We ran DFT (LDA) on h-ScN (P63/mmc) and found that its volume of the conventional unit cell is 51.52 Å³ and its number of formula units Z is 2.
When As2 Rh1 Si3 (P1, No. 1) is calculated with DFT-r2SCAN, the volume of the conventional unit cell is 216.1 Å³ and the number of formula units Z is 2.
When trigonal platinum dibismuthide (P31m, No. 157) is calculated with DFT-PBE, the volume of the conventional unit cell is 244.5 Å³ and the number of atoms in the cell is 9.
We ran r²SCAN+U on Cs3 Mo3 O24 P1 S5 (P1, No. 1) and found that its volume of the conventional unit cell (36 atoms) is 574.6 Å³ and its volume per atom is 15.96 Å³.
When C2 Hf1 Si1 (P6₃mc, No. 186) is calculated with PET-OMAD-S (machine-learned potential), the volume of the conventional unit cell is 104.5 Å³ and the number of atoms in the cell is 8.
We ran DFT (LDA) on Mg2 O10 Sn1 Ti3 (Cm, No. 8) and found that its volume of the conventional unit cell (32 atoms) is 366.3 Å³.
When Ba1 Mn1 S5 Sc2 (Cmc2₁, No. 36) is calculated with DFT-r2SCAN, the volume of the conventional unit cell is 786.2 Å³, the number of formula units Z is 4 and the volume per atom is 21.84 Å³.
When NaCa3Gd4Ti3Ta4NbO28 (P1) is calculated with DFT-r2SCAN, the volume of the conventional unit cell is 561.0 Å³, the number of atoms in the cell is 44 and the volume per atom is 12.75 Å³.
When ScPt3Si2 (C2/m) is calculated with DFT-r2SCAN, the volume of the conventional unit cell is 576.4 Å³, the number of atoms in the cell is 36 and the volume per atom is 16.01 Å³.
When Hf1 Se10 Sn4 (P3̄m1, No. 164) is calculated with rev-vdW-DF2, the volume of the conventional unit cell is 391.0 Å³ and the number of formula units Z is 1.
When Ba5 O1 P2 Se1 (P4/mmm, No. 123) is calculated with MS1, the volume of the conventional unit cell (Z = 1) is 306.4 Å³.
We ran DFT-PBEsol on SnSrTi2O6 (P4/mmm) and found that its volume of the conventional unit cell is 118.8 Å³, its number of atoms in the cell is 10 and its volume per atom is 11.88 Å³.
When Ga4AlP5 (I-4) is calculated with DFT-r2SCAN, the volume of the conventional unit cell is 406.4 Å³ and the number of atoms in the cell is 20.
When Mg2SnCdTe4 (C2/m) is calculated with PET-MAD-S 1.6 (machine-learned potential), the volume of the conventional unit cell is 454.2 Å³ and the number of atoms in the cell is 16.
We ran DFT-HSE06 on CaThAs2 (R-3m) and found that its volume of the conventional unit cell (hexagonal axes) is 329.0 Å³ and its number of atoms in the cell is 12.
We ran rMS-RPBEl on In3NPAs (P3m1) and found that its volume of the conventional unit cell (6 atoms) is 141.4 Å³.
We ran DFT-PBE on CaMg4Mn (P-6m2) and found that its volume of the conventional unit cell is 294.7 Å³, its number of formula units Z is 2 and its volume per atom is 24.56 Å³.
We ran PET-OMat-S (machine-learned potential) on Ag1 Al6 Ni1 Pt2 (P3m1, No. 156) and found that its volume of the conventional unit cell (Z = 1) is 160.3 Å³.
We ran HSEsol on Cd8Zn8Te12Se3S (C2) and found that its volume of the conventional unit cell is 1855 Å³ and its number of formula units Z is 2.
When Al (Fm-3m) is calculated with SCAN, the volume of the conventional unit cell is 64.52 Å³ and the number of atoms in the cell is 4.
When F6 Na1 O2 Re2 (C2/m, No. 12) is calculated with DFT-r2SCAN, the volume of the conventional unit cell is 301.8 Å³ and the number of formula units Z is 2.
When C2 Re1 Ti1 (P6₃/mmc, No. 194) is calculated with DFT-PBEsol, the volume of the conventional unit cell (8 atoms) is 78.16 Å³ and the volume per atom is 9.770 Å³.
We ran DFT-r2SCAN on Ba7Ti2Nb4O21 (R-3m) and found that its volume of the conventional unit cell (hexagonal axes) is 1432 Å³ and its number of formula units Z is 3.
When Ga3AlPAs3 (Pmm2) is calculated with PET-MAD-S 1.6 (machine-learned potential), the volume of the conventional unit cell is 177.7 Å³ and the number of formula units Z is 1.
We ran PET-OMat-S (machine-learned potential) on Cr1 N3 Ti1 W1 (P3m1, No. 156) and found that its volume of the conventional unit cell is 57.14 Å³, its number of atoms in the cell is 6 and its volume per atom is 9.524 Å³.
We ran rVV10 on Se5 Sn3 Te1 (R3, No. 146) (remark: doubtful: it relaxed to a cell whose proportions differ from the given one's by over 8%) and found that its volume of the conventional unit cell (hexagonal axes, Z = 3) is 755.1 Å³.
When Pb1 Si5 (P1̄, No. 2) is calculated with DFT (LDA), the volume of the conventional unit cell (Z = 2) is 267.1 Å³.
When Co4 Fe1 Ni12 Pt1 (P1̄, No. 2) is calculated with EAM (force field), the volume of the conventional unit cell (Z = 1) is 199.2 Å³ and the volume per atom is 11.07 Å³.
We ran DFT (LDA) on Au1 N1 Rh1 Sr2 (P4/mmm, No. 123) and found that its volume of the conventional unit cell (Z = 1) is 103.0 Å³ and its volume per atom is 20.60 Å³.
We ran r²SCAN+U+rVV10 on TiOCl (Pmmn) and found that its volume of the conventional unit cell is 102.7 Å³, its number of formula units Z is 2 and its volume per atom is 17.12 Å³.
We ran MACE-MPA-0 (machine-learned potential) on copper indium diselenide (R3̄m, No. 166) and found that its volume of the conventional unit cell (hexagonal axes, Z = 3) is 249.5 Å³.
We ran DFT-PBEsol on Y3InO (Pm-3m) and found that its volume of the conventional unit cell (Z = 1) is 105.1 Å³ and its volume per atom is 21.01 Å³.